Computed values

formula, symmetry, system, theory, result
triclinic CeHf3O8, "P-1, No. 2", "(010) slab, terminated by O over O and O, from the bulk band edges", DFT (r2SCAN), surface electron affinity 4.9 eV
orthorhombic Ta3Co4Si4, "Immm, No. 71", -, DFT (r2SCAN), energy of formation -0.5 eV/atom
CuBSeS, Cc, Si on B's site, r2SCAN with HSE06 band edges, transition level above valence band (+1/-1) 1.89 eV; transition level below conduction band (+1/-1) 0.49 eV
monoclinic Ca2MgAu2Ga3, "Cm, No. 8", -, DFT (r2SCAN), shear modulus 34.0 GPa; Young's modulus 87.2 GPa; Poisson ratio 0.28; density 7.17 g/cm³; hydrostatic bulk modulus 64.9 GPa; universal anisotropy index 0.48